First-principles data

compound	space group	system	functional	quasi-particle gap from single-shot GW [eV]
hexagonal LiBC (lithium borocarbide)	P63/mmc	atoms: as cut	G0W0 from r2SCAN	1.71